Simulation summary

Cu4HfTe4 (No. 121), hole carriers by HSE06 + SOC → Seebeck coefficient (1e+18 cm⁻³ doping, 600 K) 653 uV/K, Seebeck coefficient (1e+19 cm⁻³ doping, 600 K) 456 uV/K, Seebeck coefficient (1e+20 cm⁻³ doping, 600 K) 275 uV/K, Seebeck coefficient (1e+21 cm⁻³ doping, 600 K) 129 uV/K
Bi2S6O21 (No. 2), hole carriers by r2SCAN + SOC (remark: The holes are so heavy that they may hop rather than move in bands, which the calculation assumes) → Seebeck coefficient (1e+18 cm⁻³ doping, 600 K) 802 uV/K, Seebeck coefficient (1e+19 cm⁻³ doping, 600 K) 604 uV/K, Seebeck coefficient (1e+20 cm⁻³ doping, 600 K) 406 uV/K, Seebeck coefficient (1e+21 cm⁻³ doping, 600 K) 213 uV/K
Ba2AlTe4 (No. 11), hole carriers by r2SCAN + SOC (remark: The undoped crystal's own electrons and holes change the coefficient by 10 μV/K or more up to 10²⁰ per cm³ at 300 K, up to 10²¹ at 600 K and up to 10²¹ at 900 K, and the second set's often at heavier doping and lower temperature too. Those values, of which some even have their sign reversed, hang on the overlap, and on giving electrons and holes the same relaxation time. r2SCAN can close a real gap. HSE06 gives these bands no gap) → Seebeck coefficient (1e+18 cm⁻³ doping, 600 K) 0 uV/K, Seebeck coefficient (1e+19 cm⁻³ doping, 600 K) 0 uV/K, Seebeck coefficient (1e+20 cm⁻³ doping, 600 K) 0 uV/K, Seebeck coefficient (1e+21 cm⁻³ doping, 600 K) -5 uV/K
Li4Ca(BO3)2 (Pnnm), holes by r2SCAN + SOC (remark: The holes are so heavy that they may hop rather than move in bands, which the calculation assumes) → Seebeck coefficient (1e+18 cm⁻³ doping, 600 K) 894 uV/K, Seebeck coefficient (1e+19 cm⁻³ doping, 600 K) 696 uV/K, Seebeck coefficient (1e+20 cm⁻³ doping, 600 K) 497 uV/K, Seebeck coefficient (1e+21 cm⁻³ doping, 600 K) 299 uV/K
rhombohedral bismuth triiodide (No. 148), electron carriers by HSE06 + SOC → Seebeck coefficient (1e+18 cm⁻³ doping, 600 K) -604 uV/K, Seebeck coefficient (1e+19 cm⁻³ doping, 600 K) -406 uV/K, Seebeck coefficient (1e+20 cm⁻³ doping, 600 K) -214 uV/K, Seebeck coefficient (1e+21 cm⁻³ doping, 600 K) -54 uV/K
Ca2AlF7 (No. 62), hole carriers by r2SCAN + SOC (remark: The holes are so heavy that they may hop rather than move in bands, which the calculation assumes) → Seebeck coefficient (1e+18 cm⁻³ doping, 600 K) 834 uV/K, Seebeck coefficient (1e+19 cm⁻³ doping, 600 K) 635 uV/K, Seebeck coefficient (1e+20 cm⁻³ doping, 600 K) 437 uV/K, Seebeck coefficient (1e+21 cm⁻³ doping, 600 K) 237 uV/K
ordered Mg0.8Cd0.2S (No. 119), hole carriers by r2SCAN + SOC → Seebeck coefficient (1e+18 cm⁻³ doping, 600 K) 738 uV/K, Seebeck coefficient (1e+19 cm⁻³ doping, 600 K) 540 uV/K, Seebeck coefficient (1e+20 cm⁻³ doping, 600 K) 342 uV/K, Seebeck coefficient (1e+21 cm⁻³ doping, 600 K) 146 uV/K
AgZn3InS5 (No. 1), electron carriers by HSE06 + SOC → Seebeck coefficient (1e+18 cm⁻³ doping, 600 K) -380 uV/K, Seebeck coefficient (1e+19 cm⁻³ doping, 600 K) -193 uV/K, Seebeck coefficient (1e+20 cm⁻³ doping, 600 K) -61 uV/K
SrAg2SiSe2S2 (No. 5), electron carriers by r2SCAN + SOC (remark: The undoped crystal's own electrons and holes change the coefficient by 10 μV/K or more up to 10¹⁸ per cm³ at 900 K, and the second set's often at heavier doping and lower temperature too. Those values hang on the gap, and on giving electrons and holes the same relaxation time. r2SCAN usually makes a gap too narrow. HSE06 gives these bands a gap of 1.35 eV) → Seebeck coefficient (1e+18 cm⁻³ doping, 600 K) -417 uV/K, Seebeck coefficient (1e+19 cm⁻³ doping, 600 K) -226 uV/K, Seebeck coefficient (1e+20 cm⁻³ doping, 600 K) -82 uV/K
Hf2Pd2InBi (I-42d), electrons by HSE06 + SOC → Seebeck coefficient (1e+18 cm⁻³ doping, 600 K) -258 uV/K, Seebeck coefficient (1e+19 cm⁻³ doping, 600 K) -398 uV/K, Seebeck coefficient (1e+20 cm⁻³ doping, 600 K) -222 uV/K, Seebeck coefficient (1e+21 cm⁻³ doping, 600 K) -74 uV/K
In2SnTe (No. 122), electron carriers by r2SCAN + SOC (remark: The undoped crystal's own electrons and holes change the coefficient by 10 μV/K or more up to 10¹⁸ per cm³ at 600 K and up to 10¹⁹ at 900 K, and the second set's often at heavier doping and lower temperature too. Those values hang on the gap, and on giving electrons and holes the same relaxation time. r2SCAN usually makes a gap too narrow. HSE06 gives these bands a gap of 0.19 eV) → Seebeck coefficient (1e+18 cm⁻³ doping, 600 K) -81 uV/K, Seebeck coefficient (1e+19 cm⁻³ doping, 600 K) -73 uV/K
Al2HfO5 (No. 63), electron carriers by r2SCAN + SOC → Seebeck coefficient (1e+18 cm⁻³ doping, 600 K) -708 uV/K, Seebeck coefficient (1e+19 cm⁻³ doping, 600 K) -509 uV/K, Seebeck coefficient (1e+20 cm⁻³ doping, 600 K) -312 uV/K, Seebeck coefficient (1e+21 cm⁻³ doping, 600 K) -124 uV/K
Rb2S3 (Cmc21), holes by r2SCAN + SOC → Seebeck coefficient (1e+18 cm⁻³ doping, 600 K) 753 uV/K, Seebeck coefficient (1e+19 cm⁻³ doping, 600 K) 554 uV/K, Seebeck coefficient (1e+20 cm⁻³ doping, 600 K) 356 uV/K, Seebeck coefficient (1e+21 cm⁻³ doping, 600 K) 157 uV/K
K2UO4 (potassium uranate) (No. 139), hole carriers by r2SCAN + SOC → Seebeck coefficient (1e+18 cm⁻³ doping, 600 K) 727 uV/K, Seebeck coefficient (1e+19 cm⁻³ doping, 600 K) 529 uV/K, Seebeck coefficient (1e+20 cm⁻³ doping, 600 K) 332 uV/K, Seebeck coefficient (1e+21 cm⁻³ doping, 600 K) 150 uV/K
BaYSe2F (No. 123), hole carriers by HSE06 + SOC → Seebeck coefficient (1e+18 cm⁻³ doping, 600 K) 530 uV/K, Seebeck coefficient (1e+19 cm⁻³ doping, 600 K) 335 uV/K, Seebeck coefficient (1e+20 cm⁻³ doping, 600 K) 165 uV/K, Seebeck coefficient (1e+21 cm⁻³ doping, 600 K) 92 uV/K
BaBi2Se4 (No. 63), hole carriers by HSE06 + SOC → Seebeck coefficient (1e+18 cm⁻³ doping, 600 K) 102 uV/K, Seebeck coefficient (1e+19 cm⁻³ doping, 600 K) 452 uV/K, Seebeck coefficient (1e+20 cm⁻³ doping, 600 K) 279 uV/K, Seebeck coefficient (1e+21 cm⁻³ doping, 600 K) 109 uV/K
MgPd2PtO6 (No. 65), electron carriers by r2SCAN + SOC (remark: The undoped crystal's own electrons and holes change the coefficient by 10 μV/K or more up to 10²⁰ per cm³ at 300 K, up to 10²¹ at 600 K and up to 10²¹ at 900 K, and the second set's often at heavier doping and lower temperature too. Those values, of which some even have their sign reversed, hang on the gap, and on giving electrons and holes the same relaxation time. r2SCAN usually makes a gap too narrow. HSE06 gives these bands a gap of 0.32 eV) → Seebeck coefficient (1e+18 cm⁻³ doping, 600 K) 98 uV/K, Seebeck coefficient (1e+19 cm⁻³ doping, 600 K) 96 uV/K, Seebeck coefficient (1e+20 cm⁻³ doping, 600 K) 73 uV/K, Seebeck coefficient (1e+21 cm⁻³ doping, 600 K) -103 uV/K
CdGaSbTe (No. 160), electron carriers by HSE06 + SOC → Seebeck coefficient (1e+18 cm⁻³ doping, 600 K) -215 uV/K, Seebeck coefficient (1e+19 cm⁻³ doping, 600 K) -93 uV/K
wurtzite GaN (P63mc), holes by r2SCAN + SOC → Seebeck coefficient (1e+18 cm⁻³ doping, 600 K) 714 uV/K, Seebeck coefficient (1e+19 cm⁻³ doping, 600 K) 516 uV/K, Seebeck coefficient (1e+20 cm⁻³ doping, 600 K) 320 uV/K, Seebeck coefficient (1e+21 cm⁻³ doping, 600 K) 141 uV/K
Y2Si3O3N4 melilite, electron carriers by HSE06 + SOC → Seebeck coefficient (1e+18 cm⁻³ doping, 600 K) -529 uV/K, Seebeck coefficient (1e+19 cm⁻³ doping, 600 K) -333 uV/K, Seebeck coefficient (1e+20 cm⁻³ doping, 600 K) -152 uV/K, Seebeck coefficient (1e+21 cm⁻³ doping, 600 K) -43 uV/K
chondrodite (Mg5Si2O8F2), electron carriers by HSE06 + SOC → Seebeck coefficient (1e+18 cm⁻³ doping, 600 K) -477 uV/K, Seebeck coefficient (1e+19 cm⁻³ doping, 600 K) -282 uV/K, Seebeck coefficient (1e+20 cm⁻³ doping, 600 K) -112 uV/K
Heusler Ru2VGa, electron carriers by r2SCAN + SOC (remark: The undoped crystal's own electrons and holes change the coefficient by 10 μV/K or more up to 10²¹ per cm³ at 300 K, up to 10²¹ at 600 K and up to 10²¹ at 900 K, and the second set's often at heavier doping and lower temperature too. Those values, of which some even have their sign reversed, hang on the overlap, and on giving electrons and holes the same relaxation time. HSE06 gives these bands no gap) → Seebeck coefficient (1e+18 cm⁻³ doping, 600 K) 2 uV/K, Seebeck coefficient (1e+19 cm⁻³ doping, 600 K) 2 uV/K, Seebeck coefficient (1e+20 cm⁻³ doping, 600 K) 1 uV/K, Seebeck coefficient (1e+21 cm⁻³ doping, 600 K) -4 uV/K
Nd2O2Te (I4/mmm), electrons by hybrid DFT (HSE06) → Seebeck coefficient (1e+18 cm⁻³ doping, 600 K) -749 uV/K, Seebeck coefficient (1e+19 cm⁻³ doping, 600 K) -550 uV/K, Seebeck coefficient (1e+20 cm⁻³ doping, 600 K) -351 uV/K, Seebeck coefficient (1e+21 cm⁻³ doping, 600 K) -143 uV/K
W3Te2Se4 (P-6m2), holes by HSE06 + SOC → Seebeck coefficient (1e+18 cm⁻³ doping, 600 K) 494 uV/K, Seebeck coefficient (1e+19 cm⁻³ doping, 600 K) 302 uV/K, Seebeck coefficient (1e+20 cm⁻³ doping, 600 K) 118 uV/K, Seebeck coefficient (1e+21 cm⁻³ doping, 600 K) 81 uV/K
MgSiAsP (No. 24), hole carriers by HSE06 + SOC → Seebeck coefficient (1e+18 cm⁻³ doping, 600 K) 602 uV/K, Seebeck coefficient (1e+19 cm⁻³ doping, 600 K) 410 uV/K, Seebeck coefficient (1e+20 cm⁻³ doping, 600 K) 248 uV/K, Seebeck coefficient (1e+21 cm⁻³ doping, 600 K) 124 uV/K
LaY3Sc4O12 (No. 6), hole carriers by r2SCAN + SOC → Seebeck coefficient (1e+18 cm⁻³ doping, 600 K) 765 uV/K, Seebeck coefficient (1e+19 cm⁻³ doping, 600 K) 566 uV/K, Seebeck coefficient (1e+20 cm⁻³ doping, 600 K) 371 uV/K, Seebeck coefficient (1e+21 cm⁻³ doping, 600 K) 190 uV/K
Pd5ZnSe (No. 123), hole carriers by r2SCAN + SOC (remark: The undoped crystal's own electrons and holes change the coefficient by 10 μV/K or more up to 10²¹ per cm³ at 300 K, up to 10²¹ at 600 K and up to 10²¹ at 900 K, and the second set's often at heavier doping and lower temperature too. Those values hang on the overlap, and on giving electrons and holes the same relaxation time. r2SCAN can close a real gap. HSE06 gives these bands no gap) → Seebeck coefficient (1e+18 cm⁻³ doping, 600 K) 27 uV/K, Seebeck coefficient (1e+19 cm⁻³ doping, 600 K) 27 uV/K, Seebeck coefficient (1e+20 cm⁻³ doping, 600 K) 27 uV/K, Seebeck coefficient (1e+21 cm⁻³ doping, 600 K) 25 uV/K
Y3SbO3 (C2/m), electrons by HSE06 + SOC → Seebeck coefficient (1e+18 cm⁻³ doping, 600 K) -732 uV/K, Seebeck coefficient (1e+19 cm⁻³ doping, 600 K) -557 uV/K, Seebeck coefficient (1e+20 cm⁻³ doping, 600 K) -358 uV/K, Seebeck coefficient (1e+21 cm⁻³ doping, 600 K) -154 uV/K
LiGaW2O8 (No. 13), hole carriers by r2SCAN + SOC (remark: The holes are so heavy that they may hop rather than move in bands, which the calculation assumes) → Seebeck coefficient (1e+18 cm⁻³ doping, 600 K) 843 uV/K, Seebeck coefficient (1e+19 cm⁻³ doping, 600 K) 645 uV/K, Seebeck coefficient (1e+20 cm⁻³ doping, 600 K) 447 uV/K, Seebeck coefficient (1e+21 cm⁻³ doping, 600 K) 248 uV/K
Ba3ZnO4 (No. 167), electron carriers by r2SCAN + SOC → Seebeck coefficient (1e+18 cm⁻³ doping, 600 K) -639 uV/K, Seebeck coefficient (1e+19 cm⁻³ doping, 600 K) -441 uV/K, Seebeck coefficient (1e+20 cm⁻³ doping, 600 K) -246 uV/K, Seebeck coefficient (1e+21 cm⁻³ doping, 600 K) -79 uV/K
Rb3CuO2 (No. 14), electron carriers by HSE06 + SOC → Seebeck coefficient (1e+18 cm⁻³ doping, 600 K) -540 uV/K, Seebeck coefficient (1e+19 cm⁻³ doping, 600 K) -343 uV/K, Seebeck coefficient (1e+20 cm⁻³ doping, 600 K) -161 uV/K, Seebeck coefficient (1e+21 cm⁻³ doping, 600 K) -32 uV/K
CuHg2GaSe4 (No. 121), hole carriers by r2SCAN + SOC (remark: The undoped crystal's own electrons and holes change the coefficient by 10 μV/K or more up to 10¹⁹ per cm³ at 300 K, up to 10²⁰ at 600 K and up to 10²⁰ at 900 K, and the second set's often at heavier doping and lower temperature too. Those values, of which some even have their sign reversed, hang on the gap, and on giving electrons and holes the same relaxation time. r2SCAN can close a real gap) → Seebeck coefficient (1e+18 cm⁻³ doping, 600 K) -60 uV/K, Seebeck coefficient (1e+19 cm⁻³ doping, 600 K) -7 uV/K, Seebeck coefficient (1e+20 cm⁻³ doping, 600 K) 219 uV/K, Seebeck coefficient (1e+21 cm⁻³ doping, 600 K) 127 uV/K